Calculated properties

V3Si on InP(110) was studied in r²SCAN with HSE06 band edges (remark: this method failed a lab check: a barrier's change between two contacts on one III–V crystal; this method failed a lab check: a barrier's change between two nitrides or other such compounds on Si or Ge), where its electron barrier equals 0.384 eV and its hole barrier equals 0.952 eV.
the a-Si<sub>0.7</sub>Ti<sub>0.3</sub>O<sub>2</sub>–4H-SiC interface was studied in r²SCAN with hybrid band edges (remark: a learned potential made the glass; this method failed a lab check: barrier for electrons), where its electron barrier equals 1.079 eV.
Ag (111) in contact with diamond-type C (110) was studied in r²SCAN+rVV10 with HSE06 band edges, where its electron barrier equals 3.93 eV.
Within r²SCAN+rVV10 with HSE06 band edges, cubic SiC<sub>2</sub>N<sub>4</sub> (100) contacted by rhombohedral PtTe (0001) (remark: this method failed a lab check: a barrier's change between two metals on one substrate) is found to have an electron barrier of 3.30 eV and a hole barrier of 2.26 eV.
Within r²SCAN+rVV10 with HSE06 band edges, Fm-3m HfN(100) on I-42d CuBS2(101) (remark: this method failed a lab check: a barrier's change between two metals on one substrate) is found to have an electron barrier of 1.29 eV and a hole barrier of 1.45 eV.
a TiTe contact to 4H-SiC (0001) was studied in r²SCAN with HSE06 band edges (remark: this method failed its lab check), where its electron barrier equals 0.97 eV and its hole barrier equals 2.17 eV.
the a-Sc<sub>0.6</sub>La<sub>0.4</sub>O<sub>1.5</sub>–GaN interface was studied in r²SCAN with hybrid band edges (remark: a learned potential made the glass; this method failed a lab check: barrier for electrons), where its electron barrier equals 1.727 eV.
Cu<sub>3</sub>Au (111) in contact with β-gallia-type Ga<sub>2</sub>O<sub>3</sub> (100) was studied in r²SCAN+rVV10 with HSE06 band edges, where its electron barrier equals 0.78 eV.